Computed values

| Compound | Symmetry | Method | Result |
|---|---|---|---|
| Ti2TaAu2B4 | P21/m | DFT-r2SCAN | volume of the unit cell (18 atoms) 210.6 Å³ |
| Cs2CuNbSe4 | Fddd | r²SCAN+rVV10 | conventional cell volume 2108 Å³; number of atoms in the cell 64; volume per atom 32.93 Å³ |
| hexagonal YNaO₂ | P6₃/mmc, No. 194 | DFT-PBEsol | unit cell volume (8 atoms) 133.9 Å³; volume per atom 16.74 Å³ |
| BaBiO2Cl | Cmcm | r²SCAN+rVV10 | cell volume V (20 atoms) 430.2 Å³; volume per atom 21.51 Å³ |
| tetragonal ReMn₂Ir₃ | P4/mmm, No. 123 | DFT-r2SCAN | volume of the unit cell (Z = 2) 166.6 Å³ |
| wurtzite InP | P63mc | GFN1-xTB (tight binding) | unit-cell volume (4 atoms) 106.8 Å³ |
| tetragonal HfZr₂TiO₈ | I4̄, No. 82 | MACE-MPA-0+D3(BJ) (machine-learned potential) | volume of the unit cell 268.2 Å³; number of formula units Z 2; volume per atom 11.18 Å³ |
| cubic CaAgAl₄ | F4̄3m, No. 216 | DFT-PBEsol | cell volume 463.4 Å³; number of formula units Z 4 |
| SrAu4Zn2Al | R-3m | DFT-r2SCAN | unit cell volume (hexagonal axes, 24 atoms) 471.1 Å³ |
| orthorhombic Ta₃Co₅ | Cmmm, No. 65 | DFT-PBEsol | cell volume V (16 atoms) 203.8 Å³ |
| tetragonal CaMgW₂O₈ | I4̄, No. 82 | M06-SX | unit cell volume (Z = 2) 291.2 Å³ |
| rhombohedral MgHgO₂ | R3̄m, No. 166 | DFT-HSE06 | volume of the conventional unit cell (hexagonal axes) 161.0 Å³; number of formula units Z 3 |
| cubic SnNi₃S₄ | P4̄3m, No. 215 | DFT-r2SCAN | cell volume 138.6 Å³; number of formula units Z 1 |
| monoclinic HfZrS₄ | C2/c, No. 15 | rev-vdW-DF2 | unit cell volume (24 atoms) 523.3 Å³ |
| triclinic GeH₂Br₂ | P1, No. 1 | r²SCAN+D4 | cell volume V 245.7 Å³; number of atoms in the cell 10 |
| hexagonal Ti₄SnC₂Sb | P6̄m2, No. 187 | DFT-r2SCAN | volume of the unit cell (8 atoms) 119.3 Å³; volume per atom 14.91 Å³ |
| CaIrAl3 | I4mm | DFT (LDA) | conventional cell volume 188.2 Å³; number of formula units Z 2 |
| trigonal AlCu₂InO₄ | P3̄m1, No. 164 | r²SCAN+D3(BJ) | cell volume V 92.98 Å³; number of formula units Z 1; volume per atom 11.62 Å³ |
| cubic Ti₆InSn | Pm3̄, No. 200 | DFT-r2SCAN | unit cell volume (8 atoms) 147.0 Å³ |
| rutile GeO₂ | P4₂/mnm, No. 136 | PET-OMAD-S (machine-learned potential) | volume of the unit cell 56.51 Å³; number of formula units Z 2 |
| Dy2Ni2Al | Immm | DFT-r2SCAN | unit-cell volume (Z = 2) 183.9 Å³ |
| cubic Fr₂LiEuBr₆ | Fm3̄m, No. 225 | r²SCAN+rVV10 | volume of the unit cell (40 atoms) 1368 Å³; volume per atom 34.21 Å³ |
| AuCu3-type LuPt₃ | - | BLYP | unit cell volume 72.20 Å³; number of formula units Z 1; volume per atom 18.05 Å³ |
| monoclinic BaSr₅S₂Te₂Se₂ | Pm, No. 6 | SevenNet-0 (machine-learned potential) | unit-cell volume 401.5 Å³; number of atoms in the cell 12 |